Computed values

As1 P3 Sn2 Zn2 in C2, no. 5, oxygen substituting for arsenic by r²SCAN with HSE06 band edges => no-phonon line energy for electron trapping by the defect in charge state 0 0.78 eV, E_rel (e⁻ capture at q = 0) 0.53 eV, mean energy of the phonons coupled to electron capture by a center of charge 0 14 meV, lower-bound Huang-Rhys factor for capture of an electron by the defect with charge 0 37.9, classical barrier height Eb for radiationless electron capture at defect charge 0 0.03 eV
Ba1 Ca1 Mg1 P1 Sb1 in Cmc2₁, no. 36, nickel substituting for magnesium by r²SCAN+rVV10 with HSE06 band edges => E_ZPL (hole capture, initial charge -1) 0.75 eV, reorganization energy for hole capture by the q = -1 defect 0.18 eV, average vibrational quantum for hole capture by a center of charge -1 21 meV, lower bound on the HR factor for hole capture at charge -1 8.5, crossing-point barrier for nonradiative multiphonon hole capture by the center in charge state -1 0.46 eV, PL peak position for radiative hole capture by the -1 charge state 0.57 eV
2H-tungsten diselenide in P6₃/mmc, no. 194, nickel substituting for tungsten by r²SCAN+rVV10 with HSE06 band edges (remark: further charges may be stable) => no-phonon line energy for electron trapping by the defect in charge state 0 0.85 eV, E_rel (e⁻ capture at q = 0) 0.06 eV, photoluminescence peak energy for radiative recombination of a conduction-band electron with the defect in charge state 0 0.79 eV, 300 K emission peak width (FWHM) for capture of a CBM electron by the 0 charge state 0.13 eV
Cs3AsS4 in Pnma, F on S's site, site 4c at 0.21 0.25 0.75 by r²SCAN+rVV10 with HSE06 band edges (remark: further charges may be stable) => no-phonon line energy for electron trapping by the defect in charge state 0 1.75 eV, E_rel (e⁻ capture at q = 0) 0.98 eV, mean energy of the phonons coupled to electron capture by a center of charge 0 33 meV, lower-bound Huang-Rhys factor for capture of an electron by the defect with charge 0 29.7, classical barrier height Eb for radiationless electron capture at defect charge 0 0.15 eV, photoluminescence peak energy for radiative recombination of a conduction-band electron with the defect in charge state 0 0.76 eV
calcium nitride in R3̄c, no. 167, nitrogen self-interstitial by r²SCAN with HSE06 band edges => E_ZPL (hole capture, initial charge 0) 1.13 eV, crossing-point barrier for nonradiative multiphonon hole capture by the center in charge state 0 0.09 eV
strontium hexafluorozirconate in Cmme, no. 67, strontium self-interstitial by r²SCAN with HSE06 band edges (remark: further charges may be stable) => E_ZPL (hole capture, initial charge +1) 6.90 eV, reorganization energy for hole capture by the q = +1 defect 1.80 eV, average vibrational quantum for hole capture by a center of charge +1 48 meV, crossing-point barrier for nonradiative multiphonon hole capture by the center in charge state +1 3.60 eV, PL peak position for radiative hole capture by the +1 charge state 5.09 eV, free-to-bound emission linewidth at 300 K (hole capture in charge state +1) 0.81 eV
orthorhombic barium germanate, chlorine substituting for oxygen, site at 0.24 0.62 0.68, multiplicity 4, Wyckoff letter a by r²SCAN with HSE06 band edges => E_ZPL (hole capture, initial charge -1) 3.22 eV, reorganization energy for hole capture by the q = -1 defect 1.41 eV, average vibrational quantum for hole capture by a center of charge -1 45 meV, crossing-point barrier for nonradiative multiphonon hole capture by the center in charge state -1 0.58 eV, PL peak position for radiative hole capture by the -1 charge state 1.81 eV, free-to-bound emission linewidth at 300 K (hole capture in charge state -1) 0.71 eV
Cd1 Mg2 S4 Zn1 in I4̄2m, no. 121, cadmium vacancy by r²SCAN with HSE06 band edges => no-phonon line energy for electron trapping by the defect in charge state -1 1.55 eV, E_rel (e⁻ capture at q = -1) 0.54 eV, mean energy of the phonons coupled to electron capture by a center of charge -1 32 meV, lower-bound Huang-Rhys factor for capture of an electron by the defect with charge -1 16.8, classical barrier height Eb for radiationless electron capture at defect charge -1 0.47 eV, photoluminescence peak energy for radiative recombination of a conduction-band electron with the defect in charge state -1 1.01 eV
Ag1 Al1 Mg2 Te4 in I4̄2m, no. 121, silver-on-magnesium antisite by r²SCAN+rVV10 with HSE06 band edges (remark: further charges may be stable) => no-phonon line energy for electron trapping by the defect in charge state 0 2.02 eV, E_rel (e⁻ capture at q = 0) 0.10 eV, photoluminescence peak energy for radiative recombination of a conduction-band electron with the defect in charge state 0 1.92 eV, 300 K emission peak width (FWHM) for capture of a CBM electron by the 0 charge state 0.17 eV
C₁₆H₁₃ClO₂S in P1̄, no. 2, fluorine substituting for oxygen, 2i site at (0.31, 0.68, 0.3) by r²SCAN+rVV10 with HSE06 band edges => no-phonon line energy for electron trapping by the defect in charge state 0 1.80 eV, E_rel (e⁻ capture at q = 0) 1.35 eV, mean energy of the phonons coupled to electron capture by a center of charge 0 47 meV, classical barrier height Eb for radiationless electron capture at defect charge 0 0.04 eV
Cs1 Na1 Te1 in P4/nmm, no. 129, antimony substituting for tellurium by r²SCAN+rVV10 with HSE06 band edges => E_ZPL (hole capture, initial charge -1) 1.46 eV, reorganization energy for hole capture by the q = -1 defect 0.41 eV, average vibrational quantum for hole capture by a center of charge -1 17 meV, lower bound on the HR factor for hole capture at charge -1 24.6, crossing-point barrier for nonradiative multiphonon hole capture by the center in charge state -1 0.66 eV, PL peak position for radiative hole capture by the -1 charge state 1.05 eV
NaPr(SeO4)2 in P-1, N on O's site, site 2i at 0.27 0.8 0.98 by r²SCAN with HSE06 band edges (remark: further charges may be stable) => E_ZPL (hole capture, initial charge -1) 3.71 eV, reorganization energy for hole capture by the q = -1 defect 2.02 eV, PL peak position for radiative hole capture by the -1 charge state 1.69 eV, free-to-bound emission linewidth at 300 K (hole capture in charge state -1) 0.85 eV